Computed values

NbWMo2Se8 in Pmm2; GFN1-xTB (tight binding); volume of the unit cell (12 atoms) 226.8 Å³; volume per atom 18.90 Å³